DFT results

CaLu2HfO6 (space group Pc)
functional: r2SCANh
magnetic moment: 0.00 μB per formula unit

In1 La2 N3 (space group C2/c)
functional: r2SCANh
magnetic moment: 0.00 μB per formula unit